Computed values

[r2SCAN+rVV10] GaZnIO6 (space group P321, no. 150): unit cell volume (27 atoms) = 287.6 Å³
[DFT-r2SCAN] CuLi2PS4 (space group Pc, no. 7): unit cell volume (16 atoms) = 298.2 Å³
[DFT-PBE] V2MnF6 (space group P4_2/mnm, no. 136): unit cell volume = 233.6 Å³, number of formula units Z = 2, volume per atom = 12.98 Å³
[DFT-r2SCAN] V2YLaO8 (space group I-4, no. 82): unit cell volume (24 atoms) = 302.9 Å³
[LAK] BeAuSb (space group P6_3mc, no. 186): unit cell volume (Z = 2) = 127.2 Å³
[r2SCAN+rVV10] Bi2HoO4Br (space group P4/mmm, no. 123): unit cell volume = 136.2 Å³, number of formula units Z = 1, volume per atom = 17.02 Å³
[DFT-r2SCAN] Bi3CoMn (space group Cmmm, no. 65): unit cell volume (Z = 4) = 494.0 Å³
[r2SCAN+rVV10] Hg2As3Cl (space group C2/c): unit cell volume (Z = 4) = 592.6 Å³, volume per atom = 24.69 Å³
[SevenNet-l3i5 (machine-learned potential)] ordered In0.2Al0.8P0.2Sb0.8 (space group I-4, no. 82): unit cell volume = 584.3 Å³, number of atoms in the cell = 20
[PET-OMAD-S (machine-learned potential)] ordered CuAlSe1.5Te0.5 (space group C2, no. 5): unit cell volume = 361.8 Å³, number of atoms in the cell = 16, volume per atom = 22.61 Å³
[DFT-r2SCAN] Co4LaB4 (space group P4_2/n, no. 86): unit cell volume = 192.1 Å³, number of atoms in the cell = 18
[DFT-PBEsol] In2Al2GaP5 (space group C2): unit cell volume (20 atoms) = 442.6 Å³
[CHGNet 0.3.0 (machine-learned potential)] CuAu-I-type PdMn (remark: not the ground state; doubtful: it relaxed to a cell whose proportions differ from the given one's by over 8%): unit cell volume (Z = 1) = 30.36 Å³, volume per atom = 15.18 Å³
[PET-OMat-S (machine-learned potential)] ordered Ga0.6Al0.4N (space group I-4m2, no. 119): unit cell volume (20 atoms) = 226.1 Å³
[DFT-HSE06] BaAg2GeTe4 (space group I222): unit cell volume = 532.5 Å³, number of formula units Z = 2, volume per atom = 33.28 Å³
[DFT-PBEsol] PbTlClI2 (space group P4/mmm, no. 123): unit cell volume = 212.1 Å³, number of formula units Z = 1, volume per atom = 42.42 Å³
[r2SCAN+rVV10] Bi2Pt3Sb (space group P6_3/mmc, no. 194): unit cell volume (Z = 2) = 265.0 Å³, volume per atom = 22.08 Å³
[DFT-r2SCAN] Ga5N2As3 (space group Imm2, no. 44): unit cell volume (Z = 2) = 350.3 Å³, volume per atom = 17.51 Å³
[MACE-MPA-0 (machine-learned potential)] Al2BiScO6 (space group P4/mmm, no. 123): unit cell volume (10 atoms) = 103.7 Å³
[DFT-r2SCAN] BiMnRb (space group P4/nmm, no. 129): unit cell volume = 203.1 Å³, number of atoms in the cell = 6
[HSE03] RuCuGaAl (space group F-43m): unit cell volume = 212.7 Å³, number of atoms in the cell = 16
[DFT-PBEsol] iron(II) selenide (space group R-3m, no. 166): unit cell volume (hexagonal axes, 6 atoms) = 93.45 Å³
[DFT-PBEsol] ordered PbTe0.5S0.5 (space group P4/mmm, no. 123): unit cell volume (4 atoms) = 119.7 Å³
[PBEsol+D3(BJ)] ordered BaS0.5Se0.5 (space group R-3m, no. 166): unit cell volume (hexagonal axes, 12 atoms) = 389.7 Å³